{"formula": "Li₆CeU₂N₆", "sg": "P3̄, #147", "xc": "r2SCAN", "number of electrons in occupied 5f states per U atom": 2.7, "occupied U 5f band centre relative to E_F [eV]": -1.96, "number of electrons in occupied 2p states per N atom": 4.1, "occupied N 2p band centre relative to E_F [eV]": -3.77}
{"formula": "Fe₃O₂(PO₄)₂", "sg": "P2₁/c, #14", "case": "300 K", "xc": "r2SCAN+U", "single-grain lattice thermal conductivity κ_l (a axis, 100 nm grain) [W/m·K]": 2.4, "b-axis lattice thermal conductivity of a single 100 nm grain [W/m·K]": 2.6, "c-axis κ_ph within one 100 nm crystallite [W/m·K]": 2.5}
{"formula": "Ni₉Sn₂Ge", "sg": "P4/mmm, #123", "xc": "r2SCAN", "DOS at the Fermi level (SOC included) [per eV per atom]": 0.47}
{"formula": "diamond-cubic Ge", "case": "sulfur–oxygen complex (S_Ge–Oᵢ)", "xc": "r2SCAN", "(+1/+2) defect level above the top of the valence band [eV]": 0.05, "(0/+1) defect level above the top of the valence band [eV]": 0.29}